Simulation summary

AgFe2Sc8 (#44) by r2SCAN -> unit cell volume (Z = 2) 458.9 Å³
Cd4TeSe2S (I-42m) by r2SCAN+rVV10 -> unit cell volume (16 atoms) 462.6 Å³
GeTi3 (#63) by LDA -> unit cell volume 241.1 Å³, number of atoms in the cell 16
HKO (#14) by vdW-DF-cx -> unit cell volume (Z = 4) 162.2 Å³
Ga4B2Sb5P (P1) by PET-MAD-S 1.6 (machine-learned potential) -> unit cell volume 277.8 Å³, number of atoms in the cell 12
AlBiO3 (#8) by r2SCAN -> unit cell volume (10 atoms) 119.1 Å³
La2P2TeZn (#187) by PBE -> unit cell volume (Z = 1) 201.9 Å³
Cd2S3Zn (#22) by PET-OMAD-S (machine-learned potential) -> unit cell volume 546.5 Å³, number of atoms in the cell 24
CsCl-type CaPd (#221) by r2SCAN -> unit cell volume 42.94 Å³, number of atoms in the cell 2, volume per atom 21.47 Å³
NPY2 (#123) by PBE -> unit cell volume (Z = 1) 76.01 Å³
Mg4Sn4Sr (#123) by r2SCAN -> unit cell volume (9 atoms) 235.2 Å³
HfN2Zr (#187) by PET-OMAD-S (machine-learned potential) -> unit cell volume 46.13 Å³, number of atoms in the cell 4